Computed values

We ran HSE06 on the (0 0 1) face of monoclinic Fe(BF4)F (C2/c, No. 15) (terminated by half a layer of Fe over F, from the bulk band edges) and found that its E_vac − E_CBM is 2.37 eV.
When tetragonal BeGa2GeP4 (I-42m, No. 121) (temperature: 300, mass of: Be, mass: 130.0) is calculated with Boltzmann equation in r²SCAN+rVV10, with Be's mass set to 130, the Tr(κ_ph)/3 at T = 300 K from the phonon Boltzmann equation at the r2SCAN level, with one atomic species assigned a different mass is 40.21 W/mK, the largest principal value of the r2SCAN BTE lattice thermal conductivity tensor at 300 K with the mass of one element artificially altered is 40.60 W/mK, the r2SCAN BTE phonon thermal conductivity κ_ph in the direction of poorest heat conduction at 300 K, with one element assigned a different mass is 39.44 W/mK, the κ_L,max/κ_L,min at 300 K (r²SCAN, BTE, mass of one element modified) is 1.03, the mean phonon thermal conductivity of the isotopically pure crystal at 300 K from the Boltzmann transport equation in r2SCAN, with the mass of one element altered is 41.91 W/mK and the mean fractional linewidth ⟨Γ/ω⟩ at T = 300 K from the phonon BTE (r2SCAN, one element assigned a different mass) is 0.32 %.
We ran r²SCAN+rVV10 shifted to the HSE06 gap on tetragonal RuBi4Cl2 (I4/m, No. 87) and found that its n(0) is 3.37, its high-frequency dielectric constant ε_∞ is 11.4, its optical constant n at 589 nm is 4.06, its static electronic birefringence is 0.147, its birefringence value (Δn) at λ = 589 nm is 0.291 and its absorption threshold for vertical transitions at α = 1 μm⁻¹ is 1.42 eV.
We ran r²SCAN+rVV10 on tetragonal Ga2RuO6 (P4_2/mnm, No. 136) (remark: the magnetic order is undecided) and found that its maximum local moment m_max is 1.06 μ_B, its spontaneous magnetization is 0.25 T, its abs(P(E_F)) is 79 % and its lowest energy among non-FM spin configurations, referenced to FM is 1.4 meV per magnetic atom.
When monoclinic Na4CaGe2Se6 (C2, No. 5) is calculated with r²SCAN+rVV10 shifted to the HSE06 gap, the n(0) is 2.29, the high-frequency dielectric constant ε_∞ is 5.27, the optical constant n at 589 nm is 2.45, the static electronic birefringence is 0.113, the birefringence value (Δn) at λ = 589 nm is 0.095 and the Abbe no. is 9.5.
When trigonal DyTmO2(CN2) (P3m1, No. 156) is calculated with r2SCAN, the conduction-band effective mass is 0.71 m_0.
When monoclinic Mo3Si5Ge (C2, No. 5) is calculated with HSE12, the theoretical minimum direct band gap is 1.270 eV.
We ran r²SCAN+DMFT at 600 K with a fixed double counting, paramagnetic on orthorhombic Ti2Sn3 (Cmce, No. 64) and found that its paramagnetic DMFT band gap is 0.0 eV, its mass renormalisation factor within DMFT is 1.16, its Sommerfeld coefficient γ per formula unit from DMFT is 6.5 mJ/(mol K²), its maximum instantaneous local moment along a single axis (DMFT) is 1.63 μ_B and its maximum persistent local magnetic moment along one axis in the paramagnetic state (DMFT) is 0.14 μ_B.
When MgAgAu6 (P-6m2) is calculated with r2SCAN, the DOS at the Fermi level (SOC included) is 0.32 per eV per atom.
We ran r2SCAN on the 99Ru Mössbauer spectrum of La4RuPt (C2/c) and found that its isomer shift (IS) at the Ru site relative to Ru metal is 0.32 mm/s, its ruthenium nuclear quadrupole coupling e²Qq is 0.27 mm/s, its main component V_zz of the EFG tensor at Ru is 3.50 ×10²¹ V/m² and its EFG asymmetry parameter η at the Ru site is 0.00.
When hexagonal WTeSe (P-6m2, No. 187) is calculated with r²SCAN+rVV10 and r²SCAN, the highest longitudinal piezoelectric constant e is 0.05 C/m², the maximum longitudinal piezoelectric strain constant is 0.3 pC/N, the max. shear d coefficient is 0.7 pC/N, the magnitude of the hydrostatic piezoelectric coefficient d_h is 0.0 pC/N, the longitudinal piezoelectric g constant maximised over direction is 2.3 mV m/N and the (k_t²)_max is 0.0 %.
We ran r²SCAN+rVV10 on cubic BaSnO3(100) on a trirutile MgSb2O6(001) substrate, lattice match 2 and found that its separation work is 1.96 J/m2, its minimum interfacial distance is 1.93 Å and its interface dipole barrier is -1.00 eV.